* S2O2Cl5 (space group R3, rhombohedral): r2SCAN+rVV10 net spin moment 0.00 Bohr magnetons per atom
* SnGeO3 (space group C2/m): r2SCAN conduction-band effective mass 0.78 m0
* BaCrTe2 (space group Cmcm, orthorhombic): r2SCAN+rVV10, averaged at 300 K mean hole effective mass mh* 0.62 m0
* Sr2Cd2I (space group P63/mmc, hexagonal): PBEsol phonon contribution to the resistivity at room temperature along the best-conducting axis 23.53 μΩ·cm, maximum-to-minimum directional resistivity ratio 54.02, ρph(77 K) from Ziman's resistivity formula 7.76 μΩ·cm, temperature coefficient of the phonon-limited resistivity at room temperature 0.341 % per K, Drude relaxation time at room temperature 13.0 fs, Drude plasma frequency ωp from PBEsol 3.28 eV